DFT results

| Compound | Space group | Functional | Result |
|---|---|---|---|
| Al₂GaTe₃ | C2/m | r2SCAN+D3(BJ) | unit cell volume 749.9 Å³; number of atoms in the cell 24 |
| TaYO₄ | P-4m2 | PBEsol | unit cell volume 67.46 Å³; number of atoms in the cell 6; volume per atom 11.24 Å³ |
| In3GaAsSb3 | R3m | PBEsol | unit cell volume (hexagonal axes, 24 atoms) 755.5 Å³; volume per atom 31.48 Å³ |
| Zr₂Ag | I4/mmm | LDA | unit cell volume (Z = 2) 119.8 Å³ |
| HgGeO₃ | R-3c | MACE-MPA-0 (machine-learned potential) | unit cell volume (hexagonal axes, Z = 6) 340.8 Å³ |
| RbBrF | I4/mmm | MS-PBEl | unit cell volume 354.5 Å³; number of atoms in the cell 12; volume per atom 29.54 Å³ |
| AlInScN₃ | P3m1 | TPSS | unit cell volume 65.63 Å³; number of atoms in the cell 6 |
| Al₃PtNi₂ | P-3m1 | r2SCAN | unit cell volume (6 atoms) 76.14 Å³ |
| SrN₆ | Fddd | HSE06+D3 | unit cell volume (Z = 8) 821.5 Å³ |
| ordered Cd₀.₈Hg₀.₂Te | R3m | Stillinger-Weber (force field) | unit cell volume (hexagonal axes, 30 atoms) 1018 Å³ |
| TcLi₂O₃ | C2/c | r2SCAN | unit cell volume 213.6 Å³; number of formula units Z 4; volume per atom 8.900 Å³ |
| V₃S₂ | I4/mmm | BEEF-vdW | unit cell volume 154.8 Å³; number of atoms in the cell 10 |
| InB₅P₆ | P-62m | GFN1-xTB (tight binding) | unit cell volume (12 atoms) 208.0 Å³ |
| SnCuCoTi | F-43m | r2SCAN | unit cell volume (16 atoms) 228.3 Å³ |
| ordered Cd₀.₅Hg₀.₅Te₀.₇₅S₀.₂₅ | P1 | Stillinger-Weber (force field) | unit cell volume (8 atoms) 251.2 Å³ |
| ThOS | P4/nmm | HSE06 | unit cell volume (Z = 2) 105.7 Å³ |
| CuNiZr₄ | Cmmm | PBEsol | unit cell volume 219.6 Å³; number of atoms in the cell 12; volume per atom 18.30 Å³ |
| SnCd₂O₄ | Pbam | PBEsol | unit cell volume (14 atoms) 176.3 Å³ |
| Pd₅V | P4/nmm | r2SCAN | unit cell volume 175.6 Å³; number of formula units Z 2 |
| GaAlBaPo₄ | I222 | r2SCAN | unit cell volume (Z = 2) 539.2 Å³ |
| InSrP | Pnma | LDA | unit cell volume 315.2 Å³; number of atoms in the cell 12; volume per atom 26.27 Å³ |
| La2HfPt3Ge4 | P-4m2 | r2SCAN | unit cell volume (10 atoms) 202.4 Å³; volume per atom 20.24 Å³ |
| SrSb₂ | P2₁/m | r2SCAN | unit cell volume 195.1 Å³; number of formula units Z 2 |
| Sr3AgNiO5 | Imm2 | r2SCAN | unit cell volume (20 atoms) 295.2 Å³ |
| In₄Sr | Pnnm | r2SCAN | unit cell volume 674.0 Å³; number of atoms in the cell 20 |
| ordered Zn₀.₇₅Cd₀.₂₅O | Cmm2 | rev-vdW-DF2 | unit cell volume (16 atoms) 176.6 Å³ |
| EuKPSe₄ | P2₁/m | optB86b-vdW | unit cell volume 401.8 Å³; number of atoms in the cell 14 |
| ZnSiSb2 | Pna21 | vdW-DF2 | unit cell volume (16 atoms) 496.3 Å³; volume per atom 31.02 Å³ |
| HfZrN | P2/m | PBEsol | unit cell volume 93.45 Å³; number of atoms in the cell 6; volume per atom 15.58 Å³ |
| Ir₃VMg₂ | Cmmm | r2SCAN | unit cell volume 343.4 Å³; number of formula units Z 4; volume per atom 14.31 Å³ |
| Ga₂Mg₃Se₆ | R3 | r2SCAN+rVV10 | unit cell volume (hexagonal axes, Z = 3) 859.6 Å³ |
| Ag₃PS₄ | Pmn2₁ | PET-MAD-S 1.6 (machine-learned potential) | unit cell volume 340.8 Å³; number of formula units Z 2 |